Simulation summary

Q: What does PET-OMAD-S (machine-learned potential) give for kotulskite (PdTe)?
A: The entropy at 298.15 K is 87.12 J/(mol K).
In experiments on it, the standard entropy is 89.6 J/(mol K) (hexagonal, 298 K).

Q: What does PET-OMAD-S (machine-learned potential) give for BaMg2Sb2 (P-3m1, #164)?
A: The entropy at 298.15 K is 198.60 J/(mol K).

Q: What does PET-OMAD-S (machine-learned potential) give for Pb3Se2Te (P-3m1, #164)?
A: The entropy at 298.15 K is 320.88 J/(mol K).

Task: estimate the GGA-PBEsol result for wurtzite ZnTe.
Answer: entropy at 298.15 K 82.24 J/(mol K)
Measurements on ZnTe (zincblende, F-43m) find a standard entropy of 18.68 cal/(mol K) (298 K).

Task: estimate the GGA-PBEsol result for CaGaGeH (P3m1, #156).
Answer: entropy at 298.15 K 107.44 J/(mol K)

Task: estimate the GGA-PBEsol result for wurtzite BeTe.
Answer: entropy at 298.15 K 53.00 J/(mol K)

Task: estimate the PET-OMAD-S (machine-learned potential) result for LiMg (P-6m2, #187).
Answer: entropy at 298.15 K 56.30 J/(mol K)

Q: What does GGA-PBEsol give for YTlS2 (R-3m, #166)?
A: The entropy at 298.15 K is 155.04 J/(mol K).